Computed values

| compound | symmetry | theory | result |
|---|---|---|---|
| C13H14CuN2O6 | P-1, no. 2 | r2SCAN+rVV10 | nearest-neighbour Cu–O distance 1.89 Å |
| CuNi3 | Imm2, no. 44 | r2SCAN | closest Ni–Ni contact distance 2.46 Å; nearest-neighbour Ni–Cu distance 2.47 Å |
| C12H22F3OP | Cc | r2SCAN+rVV10 | nearest-neighbour C–H distance 1.08 Å; nearest-neighbour C–O distance 1.25 Å; nearest-neighbour C–F distance 1.35 Å; closest C–C contact distance 1.39 Å; nearest-neighbour C–P distance 1.74 Å |
| BiPbAgBr6 | P-31c, no. 163 | r2SCAN+rVV10 | nearest-neighbour Ag–Br distance 2.84 Å; nearest-neighbour Bi–Br distance 2.87 Å; nearest-neighbour Pb–Br distance 3.02 Å |
| C3H11AlOSi | C2/c | r2SCAN+rVV10 | nearest-neighbour H–C distance 1.09 Å; nearest-neighbour Al–H distance 1.59 Å; nearest-neighbour Si–O distance 1.68 Å |
| Am2KCl8 | P-1, no. 2 | r2SCAN+rVV10 | nearest-neighbour Am–Cl distance 2.55 Å; nearest-neighbour K–Cl distance 3.15 Å |
| LiNbP2O8 | C2/m, no. 12 | r2SCAN | nearest-neighbour P–O distance 1.48 Å; nearest-neighbour Li–O distance 1.78 Å; nearest-neighbour Nb–O distance 1.94 Å |
| NiVZr | Imma, no. 74 | r2SCAN | closest V–V contact distance 2.43 Å; nearest-neighbour V–Ni distance 2.55 Å; nearest-neighbour Zr–Ni distance 2.89 Å |
| Re3UCs2O12 | R-3m, no. 166 | r2SCAN+U | nearest-neighbour Re–O distance 1.90 Å; nearest-neighbour U–O distance 2.10 Å; nearest-neighbour Cs–O distance 3.24 Å |
| Al3CuHf3Si2 | P-62m, no. 189 | r2SCAN | nearest-neighbour Cu–Al distance 2.50 Å; nearest-neighbour Al–Si distance 2.57 Å; nearest-neighbour Hf–Cu distance 2.65 Å |
| RuBrCl2 | Ama2, no. 40 | r2SCAN+rVV10 | nearest-neighbour Ru–Cl distance 2.35 Å; nearest-neighbour Ru–Br distance 2.48 Å |
| AlNi6W | P4/mmm, no. 123 | r2SCAN | closest Ni–Ni contact distance 2.51 Å; nearest-neighbour W–Ni distance 2.51 Å; nearest-neighbour Ni–Al distance 2.52 Å |
| Zn2PtSc | Fm-3m, no. 225 | r2SCAN | nearest-neighbour Pt–Zn distance 2.71 Å; nearest-neighbour Sc–Zn distance 2.71 Å |
| V4CoRu5 | P4/mmm | r2SCAN | nearest-neighbour V–Ru distance 2.50 Å; nearest-neighbour Co–Ru distance 2.60 Å |
| Ba7PSe5 | Cmcm | r2SCAN+rVV10 | nearest-neighbour Ba–Se distance 3.15 Å; nearest-neighbour Ba–P distance 3.16 Å |
| NbInS2 | P-6m2, no. 187 | r2SCAN | nearest-neighbour Nb–S distance 2.47 Å; nearest-neighbour In–S distance 2.80 Å |